Calculated properties

With HSE06 hybrid DFT, we obtain for In on Ga's site next to Mg on Ga's site in wurtzite GaN in P63mc (remark: shallow levels aren't counted) a most negative stable charge state of -1 e. With HSE06 hybrid DFT, we obtain for interstitial H in zinc-blende GaSb in F-43m (remark: the host may rearrange around H_i(-1); shallow levels aren't counted) a most negative stable charge state of -1 e.